Calculated properties

Crystal & Space group & Theory & Theoretical band-gap energy [eV] \\
\hline
Cs$_2$PbI$_2$Br$_2$ & I4/mmm & HSE06+D3 & 2.61 \\
vacancy-ordered double perovskite K$_2$OsBr$_6$ & - & HSEsol & 0.00 \\